DFT results

Zr5C2N3 (R-3m, No. 166) | PBEsol | cell volume V (hexagonal axes, Z = 3) 365.6 Å³
In4As3P (P-43m, No. 215) | GFN1-xTB (tight binding) | cell volume V 221.2 Å³ | number of formula units Z 1
NaGeH3 (P21/m) | SG4 | cell volume V 131.2 Å³ | number of formula units Z 2
IrCu5 (P4/mmm, No. 123) | r²SCAN+SOC | cell volume V (Z = 1) 72.26 Å³
AuMn (Pm-3m, No. 221) | PBEsol (remark: not the ground state) | cell volume V (Z = 1) 31.41 Å³ | volume per atom 15.70 Å³
BaZn2GeSn (I4mm, No. 107) | PBEsol | cell volume V (Z = 2) 229.9 Å³
Sc3Ni (Immm) | HSE06 | cell volume V (Z = 2) 162.4 Å³ | volume per atom 20.30 Å³
Ta3Si5 (P4/mmm, No. 123) | PET-OMat-S (machine-learned potential) | cell volume V 122.1 Å³ | number of formula units Z 1
CuSn3O4 (P4/mmm) | PBE | cell volume V (Z = 1) 139.7 Å³
ordered Zn0.75Hg0.25Se (Pm, No. 6) | PBEsol | cell volume V 190.5 Å³ | number of atoms in the cell 8 | volume per atom 23.82 Å³
TcIrSi3 (Pna2_1, No. 33) | r²SCAN | cell volume V (40 atoms) 560.4 Å³
SbTeBr (Pnma, No. 62) | r²SCAN+rVV10 | cell volume V 393.2 Å³ | number of formula units Z 4
NaPdIn2 (P4/mmm) | r²SCAN+rVV10 | cell volume V 79.40 Å³ | number of atoms in the cell 4
Mo5Al2C2N (R-3m, No. 166) | r²SCAN | cell volume V (hexagonal axes, Z = 3) 380.0 Å³
Na4GeSe4 (P-421c) | PBE | cell volume V 484.7 Å³ | number of formula units Z 2
Hf2PSe (R3m, No. 160) | r²SCAN | cell volume V (hexagonal axes) 226.3 Å³ | number of formula units Z 3 | volume per atom 18.86 Å³
Sn3Ge13 (P3m1) | PET-OMat-S (machine-learned potential) | cell volume V (16 atoms) 420.5 Å³
Cd2PI (P3m1, No. 156) | PBE | cell volume V 135.5 Å³ | number of formula units Z 1
La3Li3Sb4 (I-43d) | r²SCAN | cell volume V 1020 Å³ | number of formula units Z 4 | volume per atom 25.51 Å³
MgNb2O4 (Imm2, No. 44) | r²SCAN | cell volume V 158.9 Å³ | number of atoms in the cell 14
B20 RuGe (P2_13, No. 198) | B3LYP | cell volume V (Z = 4) 119.3 Å³
UOs2 (P63/mmc) | PBEsol | cell volume V 204.5 Å³ | number of formula units Z 4
La2YInN (P4/mmm, No. 123) | r²SCAN+rVV10 | cell volume V 126.6 Å³ | number of formula units Z 1 | volume per atom 25.33 Å³
Zr2Ti2CoPt (C2/m, No. 12) | EAM (force field) | cell volume V (12 atoms) 211.1 Å³